Calculated properties

r²SCAN shifted to the HSE06 gap gives RbFeNbSe3 [P21/m] a calculated onset energy in excess of the band gap Eg of 0.06 eV, a photon energy at which the direct absorption coefficient reaches 10 μm⁻¹ of 0.78 eV, an absorption coefficient at 589 nm from direct transitions of 17 per μm and a photovoltaic efficiency limit of a 0.5 μm film from direct optical transitions of 21.6 %.
r²SCAN gives rocksalt TbN (for T = 600 K) a cubic anharmonic force as a percentage of the harmonic force at classical thermal displacements of 17, a four-phonon percentage of the total scattering rate of heat-carrying phonons of 23 and a wave-like tunneling share of κL in percent of 3.
r²SCAN predicts that monoclinic Pu2Ba3NaO9 [Cm] has a me* of 47.00 m_e.
r²SCAN+rVV10 predicts that tetragonal U2LiRbSe5 [I4/mcm] has a magnetic moment per atom of 0.44 μB per atom.
rVV10 gives trigonal WVSe2Te2 [P3m1] an atomic volume of 23.8 Å³/atom.
r²SCAN+rVV10 gives triclinic NbLiRb2S4 [P-1] a K0 of 21 GPa.
HSE gives the Mn_Sc defect in orthorhombic Sc2TeSe2 [Immm] a (0/-1) defect level above the top of the valence band of 0.04 eV and a (0/-1) defect level below the bottom of the conduction band of 1.30 eV.
r²SCAN+rVV10 predicts that CsTl2Br2Cl [I4/mmm] has a principal EFG component Vzz at the Cs site of 3.91 ×10²¹ V/m², a ηQ(Cs) of 0.00, an absolute value of eQV_zz/h at the cesium nucleus of 0.325 MHz, a highest Cs NQR frequency of 0.070 MHz, a principal EFG component Vzz at the Tl site of -2.18 ×10²¹ V/m² and a ηQ(Tl) of 0.00.